We ran r²SCAN+rVV10 on Cl6Cs2HgPt (space group No. 139) and found that its effective mass of electrons is 0.46 mₑ.
We ran r²SCAN+rVV10 on Br6CsPuSc (space group No. 5) and found that its effective mass of electrons is 13.00 mₑ.